double perovskite O6SbSr2Y / r²SCAN / EFG V_zz (Sr): -4.70 ×10²¹ V/m² / asymmetry parameter η of the Sr EFG tensor: 0.44 / magnitude of C_Q(Sr): 34.6 MHz / highest pure quadrupole resonance frequency of strontium: 5.68 MHz / EFG V_zz (Y): 1.12 ×10²¹ V/m² / asymmetry parameter η of the Y EFG tensor: 0.06
monoclinic Ti5Nb5Mo2 intermetallic (space group C2/m) / r²SCAN / EFG V_zz (Mo): -3.89 ×10²¹ V/m² / asymmetry parameter η of the Mo EFG tensor: 0.91 / magnitude of C_Q(Mo): 2.07 MHz / highest pure quadrupole resonance frequency of molybdenum: 0.555 MHz
rhombohedral yttrium zinc telluride (Y2Zn2Te) (space group R-3m) / r²SCAN / EFG V_zz (Y): -1.60 ×10²¹ V/m² / asymmetry parameter η of the Y EFG tensor: 0.00 / EFG V_zz (Zn): 3.59 ×10²¹ V/m² / asymmetry parameter η of the Zn EFG tensor: 0.00 / magnitude of C_Q(Zn): 10.6 MHz / highest pure quadrupole resonance frequency of zinc: 3.18 MHz
NbPtGe (space group Pnma) / r²SCAN / EFG V_zz (Nb): 2.50 ×10²¹ V/m² / asymmetry parameter η of the Nb EFG tensor: 0.48 / magnitude of C_Q(Nb): 19.3 MHz / highest pure quadrupole resonance frequency of niobium: 3.16 MHz / EFG V_zz (Ge): 2.36 ×10²¹ V/m²